Computed values

We ran r2SCAN meta-GGA on NbZrSc2O in P4/mmm and found that its zz component of the Sc electric-field-gradient tensor in its principal axis system is -1.68 ×10²¹ V/m², its Sc-site field-gradient asymmetry parameter is 0.93, its Sc quadrupolar coupling constant CQ (absolute value) is 8.91 MHz, its highest Sc NQR frequency is 1.73 MHz, its zz component of the Zr electric-field-gradient tensor in its principal axis system is -1.28 ×10²¹ V/m² and its Zr-site field-gradient asymmetry parameter is 0.00. We ran r2SCAN meta-GGA on PdRuMgSc in P4mm and found that its zz component of the Sc electric-field-gradient tensor in its principal axis system is 0.84 ×10²¹ V/m², its Sc-site field-gradient asymmetry parameter is 0.00, its Sc quadrupolar coupling constant CQ (absolute value) is 4.49 MHz, its highest Sc NQR frequency is 0.963 MHz, its zz component of the Mg electric-field-gradient tensor in its principal axis system is 0.19 ×10²¹ V/m² and its Mg-site field-gradient asymmetry parameter is 0.00.